Crystal & Space group & Case & Functional & Remark & Result & experiment \\
\hline
LiAgSe & R$\bar{3}$m, no. 166 & - & r2SCAN with spin-orbit coupling & - & E$_{inv}$ (r2SCAN, negative for inverted bands) -0.19 eV & - \\
C$_{8}$H$_{16}$N$_{2}$O$_{6}$S & C2/c, no. 15 & - & r2SCAN+rVV10 & - & effective electron mass at 3° to the c direction 8.2 m_e & - \\
Ba$_{2}$MgC$_{6}$O$_{6}$N$_{6}$ & R$\bar{3}$, no. 148 & K at the Ba position (KBa) & DD-RSH-CAM & further charges may be stable & E(0/−) - E$_{VBM}$ 1.36 eV; E$_{CBM}$ - E(0/−) 6.00 eV & - \\
LaNiIrGa$_{2}$ & I$\bar{4}$m2, no. 119 & - & r²SCAN & - & ε$_{2}$ at 3 eV excluding the intraband (Drude) term 9.9; ε$_{2}$ at 5 eV excluding the intraband (Drude) term 7.1 & - \\
lead diselenide & I4/mcm, no. 140 & - & HSE & - & calculated band gap E$_{g}$ 0.13 eV & - \\
RaSeCl & Immm, no. 71 & - & r2SCAN with spin–orbit coupling & - & r2SCAN band gap with spin-orbit coupling 1.42 eV & - \\
Zr2Nb2Pt & I4/mmm & - & r²SCAN & - & K$_{0}$ 157 GPa & - \\
Zn3BeTe4 & P-43m & Te on Zn's site, in the growth that favours it most & r2SCAN+rVV10 with HSE06 band edges & - & defect formation energy at mid-gap 2.08 eV & - \\
amorphous Sb$_{3}$S$_{2}$ & - & - & r2SCAN+rVV10 & a learned potential made the glass & harmonic specific heat at 500 K 0.285 J/g·K; harmonic specific heat at 600 K 0.286 J/g·K & - \\
BaYCoMnO5 & Cm & - & HSE & - & largest sphere-integrated Mn moment magnitude 3.49 μ_B; largest sphere-integrated Co moment magnitude 2.39 μ_B & - \\
MgHgCd$_{2}$Se$_{4}$ & I$\bar{4}$2m, no. 121 & - & r2SCAN and r2SCAN+rVV10 & - & low-frequency dielectric constant 11.1 & - \\
Sr$_{3}$Ni$_{4}$Zn$_{4}$ & I$\bar{4}$3m, no. 217 & - & r²SCAN & - & magnitude of the Ni quadrupole coupling constant 4.76 MHz; highest pure quadrupole resonance frequency of nickel 2.38 MHz; V$_{zz}$(Zn) -8.16 ×10²¹ V/m²; (V$_{xx}$ − V$_{yy}$)/V$_{zz}$ at the Zn site 0.00; magnitude of the Zn quadrupole coupling constant 24.1 MHz; highest pure quadrupole resonance frequency of zinc 7.22 MHz & - \\
Pd2CuAl & P4/mmm & - & r²SCAN & - & unscreened Drude ħω_p 6.10 eV; unscreened plasma energy (minimum over polarisation directions) 4.85 eV; lowest bulk plasmon energy 15.02 eV; localized surface plasmon resonance quality factor −ε$_{1}$/ε$_{2}$ at 633 nm 0.55; solar absorptivity of the opaque material 33 %; visible light transmittance of a 10 nm film 32 % & - \\
pyrite platinum pernitride & - & O at the N position (ON), atomic chemical potentials pinned by the products of host decomposition & r2SCAN with HSE06 band edges & - & formation energy E$_{f}$ of the defect with charge 0 for a Fermi level at the top of the valence band 1.34 eV; formation energy E$_{f}$ of the defect with charge -1 for a Fermi level at the top of the valence band 3.78 eV & - \\
Ba$_{5}$GaRh$_{2}$O$_{11}$ & Pnma, no. 62 & - & r²SCAN & - & formation energy -2.23 eV atom⁻¹ & - \\
CuInSn$_{2}$SiN$_{4}$ & P2$_{1}$/c, no. 14 & - & r2SCAN+rVV10 & - & V/N 14.6 Å^3/atom & - \\
FeSi-type PtAl & - & (111) in-plane biaxial strain of +0.8% & r²SCAN & - & DOS near E$_{F}$ (about ±0.2 eV) 0.196 states/eV per atom; ΔE vs. the undeformed cell 1.856 meV atom⁻¹; average in-plane stress (tensile positive) 2.488 GPa & - \\
SrCoHf2N4 & Cmcm & - & r²SCAN & - & spacing between the uppermost valence band and the next one of like spin 0.00 eV & - \\
infinite-layer CaCuO$_{2}$ & - & - & HSE & - & calculated band gap E$_{g}$ 2.38 eV & band gap 1.5 eV \\
Y$_{2}$NiPtO$_{6}$ & P2$_{1}$/c, no. 14 & - & r2SCAN+U & - & V/N 11.4 Å^3/atom & - \\
CsLiTeBr$_{4}$Cl$_{2}$ & C2, no. 5 & at 4 gigapascals & GGA-PBEsol & - & V/N 28.9 Å^3/atom & - \\
ScMg4Pd5 & P4/mmm & - & r²SCAN & - & C$_{abs}$/V of a small sphere in water (400–700 nm) 29 μm²/μm³; C$_{abs}$/V of a small sphere in water (700–1350 nm) 4.6 μm²/μm³ & - \\
MgAl2P2 & P63/mmc & - & PET-OMAD-S (machine-learned potential) & - & V/N 19.3 Å^3/atom & - \\
itsiite (Ba$_{2}$CaSi$_{4}$B$_{2}$O$_{14}$) & - & p-type transport & HSE06 with spin–orbit coupling & The holes are so heavy that they may hop rather than move in bands, which the calculation assumes & thermopower at 600 K for a doping level of 1e+18 cm⁻³ 857 μV K⁻¹; thermopower at 600 K for a doping level of 1e+19 cm⁻³ 659 μV K⁻¹; thermopower at 600 K for a doping level of 1e+20 cm⁻³ 461 μV K⁻¹; thermopower at 600 K for a doping level of 1e+21 cm⁻³ 262 μV K⁻¹ & - \\